Calculated properties

[rigid-ion Morse (force field)] GeSi3O8 (C2/m, no. 12): volume of the unit cell (24 atoms) = 206.6 Å³
[DFT (PBEsol)] Sc3AsS3 (Cm): volume of the unit cell = 390.7 Å³, number of atoms in the cell = 14
[DFT (PBE)] lead(II) iodide (P6_3mc, no. 186): volume of the unit cell (6 atoms) = 296.9 Å³
[DFT (r2SCAN)] Rh3CrLa2As4 (P-4m2, no. 115): volume of the unit cell (Z = 1) = 189.2 Å³
[DFT (r2SCAN)] mullite-type Ga4Bi2O9: volume of the unit cell (30 atoms) = 390.9 Å³
[DFT (r2SCAN)] AgZn3 (P63/mmc): volume of the unit cell (Z = 2) = 118.2 Å³
[DFT (r2SCAN)] CdB2GeO6 (R-3, no. 148): volume of the unit cell (hexagonal axes, Z = 3) = 290.8 Å³, volume per atom = 9.693 Å³
[MS-PBEl] TlKS (Pnma): volume of the unit cell = 399.4 Å³, number of formula units Z = 4
[SevenNet-l3i5 (machine-learned potential)] Nb2S5 (C2/m): volume of the unit cell (14 atoms) = 369.4 Å³
[PET-OMAD-S (machine-learned potential)] In4PSb3 (R3m, no. 160): volume of the unit cell (hexagonal axes, 24 atoms) = 771.8 Å³
[DFT (r2SCAN)] Cd6SSe5 (P31m, no. 157): volume of the unit cell (Z = 1) = 339.0 Å³
[DFT (r2SCAN)] AcTiSi3 (P63/mmc): volume of the unit cell = 203.6 Å³, number of formula units Z = 2, volume per atom = 20.36 Å³
[DFT (r2SCAN)] Nb10Ge7 (P-31m): volume of the unit cell = 284.5 Å³, number of atoms in the cell = 17, volume per atom = 16.74 Å³
[SevenNet-l3i5+D3(BJ) (machine-learned potential)] BaSr4Ta2Nb2O15 (P3m1): volume of the unit cell = 330.7 Å³, number of atoms in the cell = 24, volume per atom = 13.78 Å³
[MACE-MPA-0 (machine-learned potential)] SrLuCuS3 (Cmcm): volume of the unit cell (24 atoms) = 505.5 Å³
[hybrid DFT (HSE06)] trimanganese silicide (P6_3/mmc, no. 194) (remark: not the ground state; doubtful): volume of the unit cell (Z = 2) = 122.0 Å³
[DFT (r2SCAN)] Co6Y (Pnnm, no. 58): volume of the unit cell = 188.2 Å³, number of atoms in the cell = 14
[SevenNet-0 (machine-learned potential)] Ba2Rh2Al (R-3m): volume of the unit cell (hexagonal axes) = 522.5 Å³, number of formula units Z = 3
[r2SCAN+rVV10] Y4NCl6 (Pbam, no. 55): volume of the unit cell (Z = 2) = 566.3 Å³, volume per atom = 25.74 Å³
[PET-OMAD-S (machine-learned potential)] Mg2K2PAs (P4mm, no. 99): volume of the unit cell = 152.6 Å³, number of atoms in the cell = 6
[DFT (LDA)] Mg2SiSn (I4/mmm, no. 139): volume of the unit cell = 158.8 Å³, number of formula units Z = 2
[rVV10] SbO (P-3m1, no. 164): volume of the unit cell = 223.6 Å³, number of atoms in the cell = 12
[r2SCAN+rVV10] ZnHgTe2 (Pmc2_1, no. 26): volume of the unit cell = 249.8 Å³, number of formula units Z = 2
[DFT (PBE)] Co13Mn4Pr2 (R3m, no. 160): volume of the unit cell (hexagonal axes, 57 atoms) = 761.5 Å³
[BEEF-vdW] AlAu2Pt (I4/mcm, no. 140): volume of the unit cell (Z = 4) = 268.8 Å³
[MACE-MPA-0 (machine-learned potential)] CsSrCl3 (Cmcm): volume of the unit cell (Z = 4) = 722.6 Å³
[DFT (r2SCAN)] Li2GeN2 (P-3m1, no. 164): volume of the unit cell = 43.20 Å³, number of atoms in the cell = 5
[DFT (r2SCAN)] SnIn3 (I4/mmm, no. 139): volume of the unit cell (8 atoms) = 213.3 Å³, volume per atom = 26.66 Å³
[r2SCAN+rVV10] AuAg3Cs4I8 (Pm, no. 6): volume of the unit cell (Z = 1) = 643.7 Å³
[DFT (r2SCAN)] HfTiO4 (Pmmm): volume of the unit cell = 137.7 Å³, number of atoms in the cell = 12
[hybrid DFT (HSE06)] Pt4IrCo5Gd2 (Immm, no. 71) (remark: doubtful: the cell isn't fully relaxed): volume of the unit cell (Z = 2) = 408.3 Å³, volume per atom = 17.01 Å³
[PET-OMat-S (machine-learned potential)] Ga2ZnLi5Na (Cm, no. 8) (remark: doubtful): volume of the unit cell = 346.0 Å³, number of formula units Z = 2